| crystal | space group | system | theory | remark | result |
|---|---|---|---|---|---|
| BeK2GeTe4 | I-4, No. 82 | +3% biaxial strain in the (001) plane, other dimensions held | PBEsol | without LO-TO splitting | top optical phonon 427 cm-1 |
| AuNi6Mo | P4/mmm, No. 123 | - | r²SCAN | - | volume 11.9 Å³/atom |
| InYBi2O6 | Pc, No. 7 | - | MACE-MPA-0 (machine-learned potential) | - | energy of formation -2.02 eV/atom |
| HfMn2CaO6 | R3, No. 146 | - | r2SCAN+U | - | hole mass (in the ab plane) 0.96 m_e; hole mass (along c) 1.0 m_e |